DFT results

RhPd2Sb4 in C2/m
functional: DFT-r2SCAN
free-carrier plasma frequency: 4.86 eV
Fermi velocity v_F (rms): 7.27 ×10⁵ m/s
interconnect figure of merit ρλ: 16.4 ×10⁻¹⁶ Ω m²
ω_p,min: 3.57 eV
maximum Drude plasma frequency: 6.30 eV
ρλ product along the best axis: 10.5 ×10⁻¹⁶ Ω m²

Hf4NiPt3 in Pm
functional: DFT-r2SCAN
free-carrier plasma frequency: 3.10 eV
Fermi velocity v_F (rms): 3.23 ×10⁵ m/s
interconnect figure of merit ρλ: 17.8 ×10⁻¹⁶ Ω m²
ω_p,min: 2.83 eV
maximum Drude plasma frequency: 3.37 eV
ρλ product along the best axis: 15.6 ×10⁻¹⁶ Ω m²

CrRh2 in Cmcm
functional: DFT-r2SCAN
free-carrier plasma frequency: 3.62 eV
Fermi velocity v_F (rms): 2.81 ×10⁵ m/s
interconnect figure of merit ρλ: 12.1 ×10⁻¹⁶ Ω m²
ω_p,min: 2.48 eV
maximum Drude plasma frequency: 4.66 eV
ρλ product along the best axis: 8.20 ×10⁻¹⁶ Ω m²

Sc6RuZn3 in P2_1/m
functional: DFT-r2SCAN
free-carrier plasma frequency: 1.31 eV
Fermi velocity v_F (rms): 1.88 ×10⁵ m/s
interconnect figure of merit ρλ: 58.0 ×10⁻¹⁶ Ω m²
ω_p,min: 1.01 eV
maximum Drude plasma frequency: 1.49 eV
ρλ product along the best axis: 46.5 ×10⁻¹⁶ Ω m²

Th6TcPb2 in P-62m
functional: DFT-r2SCAN
free-carrier plasma frequency: 2.92 eV
Fermi velocity v_F (rms): 3.19 ×10⁵ m/s
interconnect figure of merit ρλ: 19.7 ×10⁻¹⁶ Ω m²
ω_p,min: 2.35 eV
maximum Drude plasma frequency: 3.80 eV
ρλ product along the best axis: 12.2 ×10⁻¹⁶ Ω m²

Ca5Hg3 in I4/mcm
functional: DFT-r2SCAN
free-carrier plasma frequency: 2.84 eV
Fermi velocity v_F (rms): 3.50 ×10⁵ m/s
interconnect figure of merit ρλ: 23.6 ×10⁻¹⁶ Ω m²
ω_p,min: 2.70 eV
maximum Drude plasma frequency: 3.09 eV
ρλ product along the best axis: 20.6 ×10⁻¹⁶ Ω m²

Hf4PdCuP2 in Pm
functional: DFT-r2SCAN
free-carrier plasma frequency: 3.16 eV
Fermi velocity v_F (rms): 3.61 ×10⁵ m/s
interconnect figure of merit ρλ: 19.0 ×10⁻¹⁶ Ω m²
ω_p,min: 2.01 eV
maximum Drude plasma frequency: 4.46 eV
ρλ product along the best axis: 10.0 ×10⁻¹⁶ Ω m²

CaLa2N in P-3m1
functional: r²SCAN+rVV10
free-carrier plasma frequency: 2.29 eV
Fermi velocity v_F (rms): 3.87 ×10⁵ m/s
interconnect figure of merit ρλ: 37.5 ×10⁻¹⁶ Ω m²
ω_p,min: 2.25 eV
maximum Drude plasma frequency: 2.31 eV
ρλ product along the best axis: 37.0 ×10⁻¹⁶ Ω m²

Ag4S2F3 in C2/c
functional: DFT-r2SCAN
free-carrier plasma frequency: 1.75 eV
Fermi velocity v_F (rms): 2.83 ×10⁵ m/s
interconnect figure of merit ρλ: 47.7 ×10⁻¹⁶ Ω m²
ω_p,min: 0.48 eV
maximum Drude plasma frequency: 2.18 eV
ρλ product along the best axis: 32.0 ×10⁻¹⁶ Ω m²

Sc6RhPd5 in Cmmm
functional: DFT-r2SCAN
free-carrier plasma frequency: 5.90 eV
Fermi velocity v_F (rms): 6.44 ×10⁵ m/s
interconnect figure of merit ρλ: 9.36 ×10⁻¹⁶ Ω m²
ω_p,min: 5.76 eV
maximum Drude plasma frequency: 6.01 eV
ρλ product along the best axis: 8.98 ×10⁻¹⁶ Ω m²

TiCoIn in P-62m
functional: DFT-r2SCAN
free-carrier plasma frequency: 1.78 eV
Fermi velocity v_F (rms): 1.78 ×10⁵ m/s
interconnect figure of merit ρλ: 30.2 ×10⁻¹⁶ Ω m²
ω_p,min: 1.39 eV
maximum Drude plasma frequency: 2.38 eV
ρλ product along the best axis: 17.7 ×10⁻¹⁶ Ω m²

Co3Pt13 in Amm2
functional: DFT-r2SCAN
free-carrier plasma frequency: 4.66 eV
Fermi velocity v_F (rms): 3.57 ×10⁵ m/s
interconnect figure of merit ρλ: 10.2 ×10⁻¹⁶ Ω m²
ω_p,min: 4.12 eV
maximum Drude plasma frequency: 5.22 eV
ρλ product along the best axis: 7.90 ×10⁻¹⁶ Ω m²

Ba3AlSn2O9 in P-3m1
functional: DFT-r2SCAN
free-carrier plasma frequency: 1.29 eV
Fermi velocity v_F (rms): 1.52 ×10⁵ m/s
interconnect figure of merit ρλ: 49.3 ×10⁻¹⁶ Ω m²
ω_p,min: 1.15 eV
maximum Drude plasma frequency: 1.35 eV
ρλ product along the best axis: 44.9 ×10⁻¹⁶ Ω m²

CaLa2Ni8Pt in R-3m
functional: DFT-r2SCAN
free-carrier plasma frequency: 2.52 eV
Fermi velocity v_F (rms): 2.53 ×10⁵ m/s
interconnect figure of merit ρλ: 21.2 ×10⁻¹⁶ Ω m²
ω_p,min: 2.13 eV
maximum Drude plasma frequency: 2.69 eV
ρλ product along the best axis: 19.1 ×10⁻¹⁶ Ω m²

La5Y2In in Fmm2
functional: DFT-r2SCAN
free-carrier plasma frequency: 1.94 eV
Fermi velocity v_F (rms): 1.78 ×10⁵ m/s
interconnect figure of merit ρλ: 25.0 ×10⁻¹⁶ Ω m²
ω_p,min: 1.59 eV
maximum Drude plasma frequency: 2.10 eV
ρλ product along the best axis: 21.4 ×10⁻¹⁶ Ω m²

Ba2AuZn3Ga4 in P-4m2
functional: DFT-r2SCAN
free-carrier plasma frequency: 4.74 eV
Fermi velocity v_F (rms): 6.28 ×10⁵ m/s
interconnect figure of merit ρλ: 14.5 ×10⁻¹⁶ Ω m²
ω_p,min: 3.65 eV
maximum Drude plasma frequency: 5.21 eV
ρλ product along the best axis: 11.8 ×10⁻¹⁶ Ω m²